tetragonal F₂MnS₂Sr₂ [P4̄m2, tetragonal], neutral Sr-on-Mn antisite defect (SrMn), cell size N_atoms = 28 | PBEsol | net spin moment of the cell 5 μB | largest spin moment on one atom 3.885 μB
perovskite potassium vanadium trifluoride, Sr incorporated on the K sublattice (Sr(K)), 1 in every 8 substituted | TM (remark: not the ground state; doubtful: the moment doesn't fit the electron count, so bands are partly filled on this k-mesh) | net spin moment of the cell 24.48 μB | largest spin moment on one atom 2.673 μB
hexagonal Ca₂IN [P6₃/mmc, hexagonal], La incorporated on the Ca sublattice (LaCa), 1 in every 16 substituted | PBEsol (remark: doubtful) | net spin moment of the cell 0.333 μB | largest spin moment on one atom 0.025 μB
Ti3GeO8 [P2], neutral Ti vacancy (site 1 of 3), 24-atom cell | rMS-RPBEl | net spin moment of the cell 4 μB | largest spin moment on one atom 0.659 μB
orthorhombic perovskite scandium chromite, neutral O vacancy (VO) (site 2 of 2), cell size N_atoms = 40 | PBEsol (remark: not the ground state) | net spin moment of the cell 24 μB | largest spin moment on one atom 2.467 μB
MgZn3Se2Te2 [P3m1], Sb substituting for Zn (next to 1 Se and 3 Te), 1 in 12 | optB86b-vdW (remark: doubtful) | net spin moment of the cell 0.446 μB | largest spin moment on one atom 0.093 μB
orthorhombic ordered Mg₀.₇₅Hg₀.₂₅S [Cmmm, orthorhombic], As incorporated on the S sublattice (AsS) (next to 2 Hg and 4 Mg), 1 in every 16 substituted | r2SCAN (remark: doubtful: the moment doesn't fit the electron count, so bands are partly filled on this k-mesh) | net spin moment of the cell 0.556 μB | largest spin moment on one atom 0.115 μB
monoclinic Mg₂O₇Zn₅ [C2/m, monoclinic], Ag incorporated on the Zn sublattice (AgZn) (site 1 of 3), 1 in every 15 substituted | r2SCAN | net spin moment of the cell 1 μB | largest spin moment on one atom 0.400 μB
delafossite ScCuO2 [R-3m], As substituting for O, 7.14% As | r2SCAN | net spin moment of the cell 1 μB | largest spin moment on one atom 0.253 μB
I₂NbSe₂, neutral Nb vacancy (VNb) in a sheet, cell size N_atoms = 30 | vdW-DF-cx (remark: doubtful) | net spin moment of the cell 0.000 μB | largest spin moment on one atom 0.001 μB
tetragonal FeGa₅ [I4/mcm, tetragonal], Si incorporated on the Ga sublattice (SiGa) (2-fold site), 1 in every 20 substituted | HSE12s (remark: doubtful) | net spin moment of the cell 10.06 μB
RbH3O2 [Cc], P substituting for O (3-fold site), 1 in 12 | r2SCAN | net spin moment of the cell 1 μB | largest spin moment on one atom 0.372 μB